Computed values

Q: What does DFT-r2SCAN give for Al4 Cu8 Zn1 (No. 25)?
A: The volume-normalized absorption cross section of a small nanosphere in water (400–700 nm) is 14 μm²/μm³ and the volume-normalized absorption cross section of a small nanosphere in water (700–1350 nm) is 3.5 μm²/μm³.

Task: estimate the DFT-r2SCAN result for filled skutterudite SrCo4Sb12.
Answer: electric field gradient asymmetry η at the antimony nucleus 0.47, unsigned quadrupole coupling constant (QCC) of Sb 192 MHz and highest-frequency Sb NQR line 55.5 MHz

Task: estimate the r2SCAN+rVV10 shifted to the HSE06 gap result for C13H14CdCl2N2 (No. 13).
Answer: long-wavelength index of refraction 1.83, high-frequency dielectric constant 3.36, index of refraction n for 589 nm light 1.88, long-wavelength birefringence 0.110, birefringence Δn at 589 nm 0.122 and Abbe value 22

Q: What does DFT-r2SCAN give for Ta5CuS (F-43m)?
A: The mean Bader effective charge QB of Ta is 0.53 e, the mean Bader effective charge QB of Cu is -1.02 e and the mean Bader effective charge QB of S is -1.63 e.